First-principles data

Task: estimate the r2SCAN+SOC result for tetragonal ordered Hf$_{0.25}$Zr$_{0.25}$Ti$_{0.5}$N (I$\bar{4}$m2, tetragonal).
Answer: density of states within about 0.2 eV of the Fermi level 0.386 states/eV per atom

Task: estimate the PBE+D3(BJ) result for a free-standing 2D crystal of titanium(IV) selenide (TiSe$_2$) (parallel bilayer, Se-on-Ti stacking).
Answer: density of states within about 0.2 eV of the Fermi level 0.290 states/eV per atom and binding energy of the two layers 0.458 J/m²

Task: estimate the LDA result for omega-titanium (12 GPa) (remark: doubtful: the average over energy may be far from the value at the Fermi level itself, and can even change the other way).
Answer: density of states within about 0.2 eV of the Fermi level 0.924 states/eV per atom

Q: What does AM05 give for trigonal NbTiCN (P3m1, trigonal)?
A: The density of states within about 0.2 eV of the Fermi level is 0.728 states/eV per atom and the mean Fermi velocity is 2.488 10⁵ m/s.

Task: estimate the LDA+SOC result for hexagonal close-packed rhenium (biaxially strained by +3% in the (10$\bar{1}$0) plane).
Answer: density of states within about 0.2 eV of the Fermi level 0.797 states/eV per atom

Task: estimate the r2SCAN result for TiTaAg2 (P-6m2) (on the lattice of TiTaCu2).
Answer: density of states within about 0.2 eV of the Fermi level 0.906 states/eV per atom, Drude plasma energy (mean over directions) 4.630 eV, Drude plasma energy (in the basal plane) 4.798 eV, Drude plasma energy (along c) 4.273 eV, resistivity times mean free path, ρλ (mean over directions) 10.43 10⁻¹⁶ Ω m² and resistivity times mean free path, ρλ (in the basal plane) 9.936 10⁻¹⁶ Ω m²

Q: What does LDA give for tetragonal IrPtSi$_2$ (iridium platinum silicide) (P4/mmm, tetragonal) (at the lattice parameters of IrPtAl$_2$)?
A: The density of states within about 0.2 eV of the Fermi level is 0.688 states/eV per atom and the mean Fermi velocity is 5.347 10⁵ m/s.

Q: What does PBEsol give for the (11-20) surface of Mn2STe (R3m) (8.3 Å film) (remark: doubtful)?
A: The density of states within about 0.2 eV of the Fermi level is 0.308 states/eV per atom and the spin polarisation near the Fermi level is -20.42 %.

Q: What does LDA give for fluorite-type scandium(II) hydride?
A: The density of states within about 0.2 eV of the Fermi level is 0.239 states/eV per atom and the mean Fermi velocity is 5.526 10⁵ m/s.

Task: estimate the SCC-DFTB (tight binding) result for fcc metallic silver (biaxially strained by -0.75% in the (001) plane).
Answer: density of states within about 0.2 eV of the Fermi level 0.338 states/eV per atom and mean Fermi velocity 11.64 10⁵ m/s

Q: What does r2SCAN+rVV10 give for cubic PbTiS$_3$ (lead titanium sulfide) (Pm$\bar{3}$m, cubic) (1.5 GPa)?
A: The density of states within about 0.2 eV of the Fermi level is 0.221 states/eV per atom.

Task: estimate the PBEsol result for tetragonal Ti$_2$RuAl intermetallic (P4/mmm, tetragonal) (at the lattice parameters of Ti$_2$RuCu).
Answer: density of states within about 0.2 eV of the Fermi level 0.878 states/eV per atom, mean Fermi velocity 2.371 10⁵ m/s, shear modulus (Hill average) 70.97 GPa, Young's modulus (Hill average) 191.0 GPa, elastic constant C11 294.1 GPa and elastic constant C12 153.1 GPa

Task: estimate the revTPSS result for half-Heusler PdMgSb.
Answer: density of states within about 0.2 eV of the Fermi level 0.404 states/eV per atom and mean Fermi velocity 8.336 10⁵ m/s

Q: What does WC give for tetragonal NiCuAl$_2$ intermetallic (P4/mmm, tetragonal)?
A: The density of states within about 0.2 eV of the Fermi level is 0.224 states/eV per atom and the mean Fermi velocity is 9.305 10⁵ m/s.

Q: What does PBE give for rhombohedral InBP$_2$ (R3m, rhombohedral)?
A: The density of states within about 0.2 eV of the Fermi level is 0.057 states/eV per atom.

Task: estimate the r2SCAN result for hexagonal ordered Ta$_{0.5}$Nb$_{0.5}$Ge (P$\bar{6}$m2, hexagonal).
Answer: density of states within about 0.2 eV of the Fermi level 0.852 states/eV per atom, mean Fermi velocity 3.887 10⁵ m/s, Drude plasma energy (mean over directions) 4.515 eV, Drude plasma energy (in the basal plane) 3.936 eV, Drude plasma energy (along c) 5.492 eV and resistivity times mean free path, ρλ (mean over directions) 11.40 10⁻¹⁶ Ω m²

Q: What does PBE give for trigonal Al$_2$Ti$_4$CN (P$\bar{3}$m1, trigonal)?
A: The density of states within about 0.2 eV of the Fermi level is 0.453 states/eV per atom.

Q: What does LDA give for L12 Co$_3$Ta (Pm$\bar{3}$m, cubic) (under uniaxial strain of +2% in the [001] direction, other dimensions fixed)?
A: The density of states within about 0.2 eV of the Fermi level is 1.062 states/eV per atom and the mean Fermi velocity is 2.481 10⁵ m/s.

Q: What does r2SCAN give for orthorhombic LaNi intermetallic (Cmcm, orthorhombic)?
A: The density of states within about 0.2 eV of the Fermi level is 0.819 states/eV per atom, the mean Fermi velocity is 4.033 10⁵ m/s, the Drude plasma energy (mean over directions) is 4.560 eV and the resistivity times mean free path, ρλ (mean over directions) is 11.66 10⁻¹⁶ Ω m².

Task: estimate the r2SCAN result for tetragonal HfTaNbN$_3$ (hafnium tantalum niobium nitride) (I4mm, tetragonal).
Answer: density of states within about 0.2 eV of the Fermi level 0.303 states/eV per atom

Q: What does r2SCAN give for tetragonal TiTa$_2$Al intermetallic (P4/mmm, tetragonal)?
A: The density of states within about 0.2 eV of the Fermi level is 1.084 states/eV per atom, the mean Fermi velocity is 2.983 10⁵ m/s, the Drude plasma energy (mean over directions) is 4.541 eV, the Drude plasma energy (in the basal plane) is 4.184 eV, the Drude plasma energy (along c) is 5.182 eV and the resistivity times mean free path, ρλ (mean over directions) is 8.557 10⁻¹⁶ Ω m².

Q: What does r2SCAN give for RuSe2 (P42/mnm)?
A: The density of states within about 0.2 eV of the Fermi level is 0.450 states/eV per atom.

Q: What does PBE give for HfTaN2 (P-6m2)?
A: The density of states within about 0.2 eV of the Fermi level is 0.337 states/eV per atom.

Q: What does PBEsol give for cubic Ni$_3$CdP (nickel cadmium phosphide) (Pm$\bar{3}$m, cubic)?
A: The density of states within about 0.2 eV of the Fermi level is 0.446 states/eV per atom, the Drude plasma energy (mean over directions) is 3.643 eV and the resistivity times mean free path, ρλ (mean over directions) is 14.80 10⁻¹⁶ Ω m².